compound  symmetry  functional  result
InGaAl4P2Sb4  No. 8  HSE06  volume of the conventional unit cell 645.6 Å³; number of formula units Z 2; volume per atom 26.90 Å³
MnO2  No. 87  r2SCAN+U  volume of the conventional unit cell (24 atoms) 270.2 Å³